Computed values

Formula, Symmetry, Case, Theory, Remark, Result
SnHgS, "Cmcm, No. 63", -, r2SCAN+rVV10, "metallic, and in good metals electrons carry most of the heat", K/G 2.56; compressional wave velocity 2.35 km s⁻¹; shear sound velocity 1.19 km s⁻¹; average sound speed v_avg 1.34 km s⁻¹; θD 134 K; minimal lattice thermal conductivity (k_min) 0.30 W/m-K
In3Y2, "Fdd2, No. 43", -, r²SCAN, -, average Y Bader charge 1.50 e; average In Bader charge -1.00 e
KCl3, "R-3m, No. 166", -, PET-OMAD-S (machine-learned potential), -, mean atomic volume 38.1 Å³ per atom
alpha-CdP2, -, -, r²SCAN, -, elastic tensor component C44 40.9 GPa; elastic tensor component C55 31.0 GPa; elastic tensor component C66 30.9 GPa
InKI2, "Pnma, No. 62", -, HSE06+D3, -, "theoretical smallest direct band-gap energy Eg,dir 1.47 eV; theoretical energy gap including spin-orbit interaction 1.41 eV; mass density 4.20 g/cm^3; energy above the convex hull of competing phases 62 meV atom⁻¹"
Sn7Ru3, "Im-3m, No. 229", -, r²SCAN, -, orbital-resolved DOS at EF for Ru 4d (eV⁻¹ per Ru atom) 0.46; orbital-resolved DOS at EF for Sn 5s (eV⁻¹ per Sn atom) 0.061; orbital-resolved DOS at EF for Sn 5p (eV⁻¹ per Sn atom) 0.32
GaCuI3Cl, "P1, No. 1", -, r2SCAN+rVV10, -, electron DOS effective mass 1.1 m_0; conduction band effective density of states Nc at room temperature 3e+19 per cm³; splitting between the lowest and second-lowest conduction bands 1.43 eV; effective mass of a hole (m*h) 2.9 m_0; hole density-of-states effective mass 4.9 m_0; effective density of states in the valence band at room temperature 2.7e+20 per cm³
La2Hf2O5Se2, I4/mmm, -, r2SCAN shifted to the HSE06 gap, -, no(589 nm) 2.38; index of refraction for c-polarized light (589 nm) 2.34
Na4P2Se6, "C2/m, No. 12", -, HSE06, -, theoretical band-gap energy 2.75 eV
GaSc6As2S3, "C2/m, No. 12", -, r²SCAN, -, gallium electric field gradient (Vzz) 6.56 ×10²¹ V/m²; electric field gradient asymmetry η at the gallium nucleus 0.51; Ga quadrupolar coupling constant CQ (absolute value) 27.1 MHz; Ga NQR frequency ν_NQR (highest line) 14.1 MHz; arsenic electric field gradient (Vzz) -0.72 ×10²¹ V/m²; electric field gradient asymmetry η at the arsenic nucleus 0.74
In4RuSr(001) surface, "Pmma, No. 51", -, r²SCAN, -, WF 3.05 eV
C8H10Cl2N6Zn, "C2/c, No. 15", -, r2SCAN+rVV10, -, E(VB) − E(VB−1) 0.00 eV
BeCr2B2, "P4/mbm, No. 127", -, r²SCAN, -, "abs. cross section per particle volume (small sphere in water, 400–700 nm) 11 μm²/μm³; abs. cross section per particle volume (small sphere in water, 700–1350 nm) 2.8 μm²/μm³"
Ge/Cd0.6875Zn0.3125S heterojunction on Ge(110), -, -, HSE06 with spin–orbit coupling, this method failed a lab check: barrier for electrons, conduction-band edge of Cd0.6875Zn0.3125S above that of Ge -0.317 eV
Bi2PbSe2S2, "R-3m, No. 166", -, r2SCAN+rVV10 shifted to the HSE06 gap, -, theoretical onset energy in excess of the band gap Eg 0.54 eV; direct optical absorption onset E_onset at 10 μm⁻¹ 1.97 eV; direct absorption coefficient at 589 nm 12 per μm; maximum theoretical PV efficiency for a 0.5-micrometer-thick absorber (direct absorption only) 19.4 %
Na3AsS4, I-43m, -, r²SCAN, -, E_f -0.92 eV atom⁻¹
Fe2O4B, "Pc, No. 7", -, r2SCAN+U, -, average Bader volume per Fe atom 8.6 Å^3; average Bader volume per B atom 1.6 Å^3; average Bader volume per O atom 12.7 Å^3
NiBa2O4, "I4/mmm, No. 139", -, r2SCAN+U, "metallic, and in good metals electrons carry most of the heat", K/G 2.01; compressional wave velocity 4.96 km s⁻¹; shear sound velocity 2.71 km s⁻¹; average sound speed v_avg 3.03 km s⁻¹; θD 367 K; minimal lattice thermal conductivity (k_min) 0.96 W/m-K
C10H12O14Y2, "P-1, No. 2", -, HSE06, -, theoretical band-gap energy 5.49 eV
Sn2BeMgP4, "I-4, No. 82", carbon substituting for phosphorus (CP), HSE06, further charges may be stable, (-/0) acceptor level above the valence band 0.15 eV; (-/0) acceptor level below the conduction band 1.72 eV
Cu2HgSiTe3S, Cm, -, r2SCAN+rVV10, -, E_hull 45 meV atom⁻¹; cohesion energy 3.25 eV atom⁻¹; mass density 6.34 g/cm^3; formation enthalpy with spin-orbit coupling -0.195 eV atom⁻¹
BeCd3Te4, "P-43m, No. 215", tellurium interstitial (Te_{i}), r2SCAN+rVV10 with HSE06 band edges, -, zero-phonon line (ZPL) for hole capture at q = -2 1.28 eV; structural relaxation energy after a defect of charge -2 captures a hole 0.23 eV; average phonon energy for hole capture in charge state -2 19 meV; crossing-point barrier for nonradiative multiphonon hole capture by the center in charge state -2 1.18 eV; photoluminescence peak energy for radiative recombination of a valence-band hole with the defect in charge state -2 1.05 eV; photoluminescence linewidth at room temperature for recombination of a valence-band hole with the defect in charge state -2 0.26 eV
Ir10VTa, "Imm2, No. 44", -, SG4, -, mean atomic volume 14.2 Å³ per atom
Hf3CN2, "Immm, No. 71", -, r²SCAN, -, "ε″ (interband, 3 eV) 2.2; ε″ (interband, 5 eV) 6.3"